Simulation summary

* Ba4CuZn (P4/mmm, #123): hybrid DFT (HSE06) bulk modulus K 14 GPa
* Hf6BSb2 (P-62m, #189): DFT (r2SCAN) bulk modulus K 138 GPa
* V6AuSn (Amm2, #38): DFT (r2SCAN) bulk modulus K 138 GPa
* Hf6GaBi2 (P-62m, #189): DFT (r2SCAN) bulk modulus K 115 GPa